formula, symmetry, case, method, remark, result, lab value
Zn5S2Se3, #44, -, DFT (PBEsol), -, lowest optical-branch frequency at the BZ center (negative for an imaginary mode) 54.64 cm^-1, -
BaScAu (101), #129, 12.1 Å film, HSE03+SOC, -, work function 3.02 eV, -
Hf2TaBi, #123, -, r2SCAN meta-GGA, -, DOS at E_F with SOC 0.64 per eV per atom, -
Cu3Co3Te2O16, #1, -, r2SCAN+U, -, crystal density 5.68 g cm⁻³; formation energy with SOC -0.837 eV atom⁻¹, -
PdTe, R3m, -, r2SCAN meta-GGA, -, bare intraband plasma frequency ħω_p 3.75 eV; minimum unscreened plasma energy over polarizations 2.59 eV; position of the lowest plasmon resonance 6.97 eV; −ε′/ε″ (633 nm) 0.24; solar absorptance α_s (opaque) 39 %; VLT (10 nm film) 25 %, -
A15 Mo3Al, Pm-3n, +2% uniaxial strain along [111], r2SCAN meta-GGA, -, unit cell dimension a 4.965 Å; crystal density 8.548 g cm⁻³; mean nearest-neighbour distance 2.551 Å; shortest center-to-vertex distance in the Al coordination polyhedron 2.759 Å; longest Al–neighbour distance in the first coordination sphere 2.792 Å; strain averaged over the two transverse directions -0.573 %, "unstrained Mo3Al (cP8, Pm-3n): a = 4.96 Å; unstrained Mo3Al (Pm-3n): density = 8.619 g/cm³ (X-ray)"
Sc2NiGa8, #123, -, "r2SCAN, quasi-harmonic to first order", -, "direction-averaged linear expansion coefficient α_L(300 K) computed with the r2SCAN functional 16.8 ppm/°C; r²SCAN mean coefficient of linear thermal expansion (CLTE) between 300 and 1000 K 17.6 ppm/°C; Grüneisen γ (300 K, r²SCAN) 1.86; thermal pressure coefficient αK_T at 300 K calculated with r²SCAN 4.51 MPa/K", -
BaPd4Ga6, #187, -, r2SCAN meta-GGA, -, K_0 102 GPa, -
AuAl, #194, -, LAK, -, enthalpy of formation -0.19 eV atom⁻¹, AuAl (phase not stated): formation enthalpy = -77.4 kJ/mol (assumed ordered)
La2Rh3PdGe4, #115, -, r2SCAN meta-GGA, elastically unstable, crystal density 8.67 g cm⁻³, -
Ti2BiN, #194, -, r2SCAN meta-GGA, -, Ti-3d N(E_F) per eV per Ti atom 0.65; Bi-6s N(E_F) per eV per Bi atom 0.015; Bi-6p N(E_F) per eV per Bi atom 0.34; N-2p N(E_F) per eV per N atom 0.057, -
InBiO4, #65, -1.5% biaxial strain in the (001) plane, DFT (PBEsol), -, strain energy 4.065 meV/atom; direction-averaged in-plane stress σ_ip (positive for tension) -3.276 GPa, -